Crystal; Space group; Functional; E_form [eV atom⁻¹]; experimental value
CsLi2F3; I4/mmm; RPA@r²SCAN; -3.00; -
Ta3Au intermetallic; Cmmm, No. 65; PET-OMAD-S (machine-learned potential); -0.06; -
Ag4Ba2SrCaBi4; C2/m, No. 12; DFT-r2SCAN; -0.73; -
AgInP2Se5S; P1, No. 1; BEEF-vdW; -0.25; -
LaAsO4; I41/amd; DFT-r2SCAN; -2.59; LaAsO4 (P21/c): formation enthalpy = -1556.9 kJ/mol (298 K)
Pt2CuAl intermetallic; P4/mmm, No. 123; DFT-r2SCAN; -0.75; -
Ba3NbO6 (barium niobium oxide); P1, No. 1; DFT-r2SCAN; -2.86; -
Ta2Fe3Si (tantalum iron silicide); P63/mmc, No. 194; DFT-r2SCAN; -0.37; -
ScGeSbSe4; R3m, No. 160; rVV10; -0.75; -
Cu4Al; P213; DFT-r2SCAN; -0.12; -
CsMnPuI6; P312; r²SCAN+U+rVV10; -1.27; -
quadruple perovskite PrCu3Mn4O12; -; DFT-r2SCAN; -1.90; -